DFT results

Crystal & Symmetry & Case & Functional & Result \\
\hline
BaAg2O2 & No. 141 & Ag vacancy (VAg) & r2SCAN with HSE06 band edges & emission width at 300 K (electron capture at charge 0) 0.39 eV \\
Ba3Sr3Sb2N2 & P63/mmc & - & r2SCAN+rVV10 with HSE06 band edges & p type limit above valence band 0.10 eV; n type limit below conduction band -0.44 eV \\
Ba3B2S6 & No. 15 & - & r2SCAN+rVV10 & percent change of axes for 1 percent of volume (a) 0.33; percent change of axes for 1 percent of volume (b) 0.30; percent change of axes for 1 percent of volume (c) 0.37 \\
manganese selenogallate & No. 121 & - & r2SCAN + spin-orbit coupling & magnetic anisotropy constant -0.16 MJ/m³; magnetic anisotropy energy -0.18 meV per magnetic atom \\